crystal & symmetry & theory & reflectance (450 nm) [%] & reflectance (550 nm) [%] & reflectance (633 nm) [%] & reflectance (650 nm) [%] \\
\hline
AgCa$_{2}$Si & #225 & r2SCAN & 53 & 48 & 50 & 51 \\
L12-ordered CoPd$_{3}$ & - & r2SCAN & 66 & 65 & 68 & 69 \\
Au$_{12}$InZn$_{3}$ & #123 & r2SCAN & 54 & 58 & 70 & 73 \\
Ca5Pd6Ag & Immm & r2SCAN & 38 & 60 & 63 & 64 \\
GePSr$_{4}$ & #123 & r2SCAN & 31 & 28 & 30 & 29 \\
AgCu$_{4}$Mg$_{5}$ & #123 & r2SCAN & 82 & 83 & 74 & 72 \\
NiPd$_{3}$Te$_{8}$ & #12 & r2SCAN+rVV10 & 70 & 75 & 76 & 76 \\
HfPo & #194 & r2SCAN & 49 & 54 & 54 & 54 \\
CuPtTaZn & #216 & r2SCAN & 47 & 59 & 53 & 53 \\
Fe$_{5}$Si$_{3}$ & #229 & r2SCAN & 54 & 55 & 59 & 58 \\
Mo$_{5}$W & #12 & r2SCAN & 60 & 58 & 59 & 59 \\
ordered Mg$_{2}$In$_{0.5}$Ga$_{0.5}$ & #123 & r2SCAN & 71 & 60 & 36 & 30 \\
LaTlZn & #194 & r2SCAN & 47 & 50 & 54 & 54 \\
Si$_{3}$Ti$_{2}$ & #69 & r2SCAN & 46 & 48 & 51 & 51 \\
Ca3YAl8 & R3m & r2SCAN & 60 & 55 & 54 & 54 \\
AlAu$_{2}$Sc & #194 & r2SCAN & 47 & 43 & 42 & 43 \\
N$_{5}$NbTi$_{4}$ & #12 & r2SCAN & 49 & 80 & 88 & 89 \\
Ga$_{6}$LaMg & #25 & r2SCAN & 70 & 73 & 72 & 73 \\
In$_{4}$IrRhY$_{2}$ & #38 & r2SCAN & 51 & 48 & 52 & 52 \\
Mg$_{5}$Sn$_{6}$ & #12 & r2SCAN & 71 & 66 & 67 & 67 \\
InNb$_{5}$ & #123 & r2SCAN & 57 & 58 & 61 & 62 \\
Ca4Zn3Ge & R-3m & r2SCAN & 54 & 56 & 58 & 58 \\
Ru$_{3}$Y$_{2}$Zn & #166 & r2SCAN & 58 & 60 & 63 & 64 \\
Li$_{3}$Pd$_{4}$Sb & #139 & r2SCAN & 51 & 55 & 58 & 58 \\
MgNi2Sn2 & Pmmn & r2SCAN & 46 & 49 & 56 & 58 \\
Hf6IrAl2 & P-62m & r2SCAN & 48 & 49 & 49 & 50 \\
Sc4Pt5Cu & P4/mmm & r2SCAN & 38 & 44 & 49 & 51 \\
CaAg4 & I4/m & r2SCAN & 69 & 75 & 76 & 76 \\
Ga$_{3}$La$_{2}$MgPd$_{4}$ & #115 & r2SCAN & 43 & 53 & 62 & 65 \\
Ge$_{2}$Pt$_{7}$Zr & #139 & r2SCAN & 57 & 61 & 57 & 56 \\
B$_{2}$Pd$_{8}$Sb & #12 & r2SCAN & 51 & 56 & 61 & 62 \\
CaHfLa$_{2}$P$_{4}$ & #10 & r2SCAN & 33 & 36 & 37 & 37 \\